Calculated properties

At the DFT (LDA) level, half-Heusler NbCoSb (space group F-43m) shows a lowest optical phonon at the zone centre (negative if imaginary) of 203.4 cm⁻¹.
At the r²SCAN+U level, KMnFeO4 (space group P21/m) shows a density of 3.77 g/cm³ and an energy above competing phases of 7 meV/atom.